{"compound": "MgIn2HfO6", "space_group": "R3", "method": "r²SCAN", "Hf quadrupolar coupling constant C_Q (absolute value) [MHz]": 734, "highest pure quadrupole resonance frequency of hafnium [MHz]": 157}
{"compound": "Ca2PdGa6", "space_group": "P-3m1", "method": "r²SCAN", "Pd quadrupolar coupling constant C_Q (absolute value) [MHz]": 33.0, "highest pure quadrupole resonance frequency of palladium [MHz]": 9.89, "EFG V_zz (Ga) [×10²¹ V/m²]": -4.91, "EFG asymmetry parameter η at the Ga site": 0.52, "Ga quadrupolar coupling constant C_Q (absolute value) [MHz]": 20.3, "highest pure quadrupole resonance frequency of gallium [MHz]": 10.6}